Computed values

Q: What does r2SCAN+rVV10 give for Np2CeRb2S6 (C2/m)?
A: The electron mass (along a) is 1.1 m_e and the electron mass (along b) is 1.2 m_e.

Task: estimate the r²SCAN result for SnRhCuS4 (Imma).
Answer: electron mass (along b) 0.45 m_e, electron mass (along a) 0.50 m_e and electron mass (along c) 0.53 m_e

Task: estimate the r2SCAN+rVV10 result for In2MnBiS6 (P2_1/m).
Answer: electron mass (along b) 0.72 m_e and electron mass (at 10° from the normal to the ab plane) 29 m_e

Q: What does r2SCAN+U give for V2CrCsO7 (P2/c)?
A: The electron mass (along b) is 4.3 m_e and the electron mass (along c) is 6.2 m_e.

Q: What does r2SCAN+U+rVV10 give for MoCr2O8 (Cmm2)?
A: The electron mass (along a) is 0.57 m_e and the electron mass (along c) is 3.8 m_e.

Task: estimate the r2SCAN+rVV10 result for C10H9N3O2 (P2_1).
Answer: electron mass (at 3° from the normal to the ab plane) 4.8 m_e, electron mass (along b) 5.2 m_e and electron mass (at 3° from a) 11 m_e

Q: What does r²SCAN give for CuBeF5 (C2/c)?
A: The electron mass (at 2° from [101]) is 2.9 m_e, the electron mass (along [10−1]) is 36 m_e and the electron mass (along b) is 43 m_e.

Q: What does r2SCAN+rVV10 give for C42H30N2O2 (P-1)?
A: The electron mass (at 12° from b) is 2.1 m_e and the electron mass (at 13° from the normal to the bc plane) is 5.6 m_e.

Task: estimate the r2SCAN+rVV10 result for OsKRbCl6 (P312).
Answer: electron mass (in the ab plane) 18 m_e

Task: estimate the r2SCAN+rVV10 result for PbBrCl (R-3m).
Answer: electron mass (in the ab plane) 0.46 m_e and electron mass (along c) 8.7 m_e

Task: estimate the r²SCAN result for RaCa6O17P4 (R-3m).
Answer: electron mass (in the ab plane) 0.61 m_e and electron mass (along c) 0.56 m_e

Task: estimate the r2SCAN+U result for Pt2CoK2O6 (C2/m).
Answer: electron mass (at 20° from [10−1]) 1.2 m_e, electron mass (along b) 1.4 m_e and electron mass (at 11° from [101]) 6.3 m_e

Task: estimate the r²SCAN result for AlCdTlF6 (Imma).
Answer: electron mass (along a) 0.77 m_e, electron mass (along b) 0.90 m_e and electron mass (along c) 1.9 m_e

Q: What does r2SCAN+rVV10 give for C14H16MnN2O6 (P2_1/c)?
A: The electron mass (at 3° from a) is 2.3 m_e, the electron mass (at 3° from the normal to the ab plane) is 17 m_e and the electron mass (along b) is 18 m_e.

Q: What does r2SCAN+U give for Li2CoO3 (C2/m)?
A: The electron mass (along b) is 4.4 m_e, the electron mass (at 12° from [101]) is 9.7 m_e and the electron mass (at 11° from [10−1]) is 16 m_e.

Task: estimate the r²SCAN result for EuTmCuS3 (Cmcm).
Answer: electron mass (along a) 0.47 m_e, electron mass (along c) 1.2 m_e and electron mass (along b) 1.4 m_e

Q: What does r2SCAN+rVV10 give for Ga4Ba5Te4S7 (Imm2)?
A: The electron mass (along a) is 0.12 m_e, the electron mass (along c) is 0.63 m_e and the electron mass (along b) is 1.2 m_e.

Q: What does r²SCAN give for AcH(CN2) (P2_1/m)?
A: The electron mass (along b) is 0.89 m_e, the electron mass (at 15° from c) is 0.93 m_e and the electron mass (at 15° from the normal to the bc plane) is 1.7 m_e.

Task: estimate the r2SCAN+U+rVV10 result for Ta2FeF12 (P-1).
Answer: electron mass (at 13° from [1−11]) 7.6 m_e, electron mass (at 15° from [1−10]) 9.6 m_e and electron mass (at 17° from [110]) 41 m_e

Q: What does r²SCAN give for Fe2NbTaSb2 (Pm)?
A: The electron mass (normal to the ab plane) is 0.33 m_e, the electron mass (along b) is 0.41 m_e and the electron mass (along a) is 0.42 m_e.

Task: estimate the r2SCAN+U result for BiMnO4 (Cmcm).
Answer: electron mass (along b) 1.7 m_e, electron mass (along a) 2.1 m_e and electron mass (along c) 4.3 m_e

Q: What does r²SCAN give for Dy2Se3 (Pnma)?
A: The electron mass (along b) is 0.35 m_e, the electron mass (along c) is 0.45 m_e and the electron mass (along a) is 0.52 m_e.

Task: estimate the r²SCAN result for PbCs2O3 (Cmcm).
Answer: electron mass (along c) 0.41 m_e, electron mass (along a) 0.62 m_e and electron mass (along b) 0.69 m_e

Q: What does r2SCAN+U+rVV10 give for CrScNaCl6 (C2/c)?
A: The electron mass (along b) is 25 m_e and the electron mass (at 9° from the normal to the bc plane) is 41 m_e.